DFT results

Sn2SeS3 (space group Pm) was studied in HSE06, where its calculated band-gap energy equals 1.77 eV.

Within r2SCAN+D3(BJ), Ti2S3Te (space group Pm) is found to have a calculated band-gap energy of 0.00 eV.

YScCo2Ge2 (space group P-3m1) was studied in r2SCAN, where its calculated band-gap energy equals 0.00 eV.

AgIrTe₂ (space group R3̄m, rhombohedral) was studied in HSE06, where its calculated band-gap energy equals 0.70 eV.

Cr₆CSe₂ (space group C2/m, monoclinic) was studied in HSE06, where its calculated band-gap energy equals 0.00 eV.

Bi₃Ga₂IrO₉ (space group P3̄, trigonal) was studied in HSE06+D3, where its calculated band-gap energy equals 1.87 eV.

ZrNb₂W₃ (space group P4/mmm, tetragonal) (on the lattice of MoNb2W3) was studied in HSE06, where its calculated band-gap energy equals 0.00 eV.

CsCr(NH3)6(ClO4)2Cl2 (space group R-3) was studied in HSE06, where its calculated band-gap energy equals 6.13 eV.